crystal, space group, functional, result
ThZrGe2NbN7, "Cmm2, No. 35", HSE06, conventional cell volume 657.1 Å³; number of atoms in the cell 48; volume per atom 13.69 Å³
In3Te, "R-3m, No. 166", r2SCAN, unit cell volume (hexagonal axes) 354.2 Å³; number of atoms in the cell 12
Li2SrCl4, "Ama2, No. 40", PBE, cell volume V 665.0 Å³; number of formula units Z 4
BaN2, "C2/c, No. 15", BLYP, volume of the conventional unit cell (12 atoms) 238.1 Å³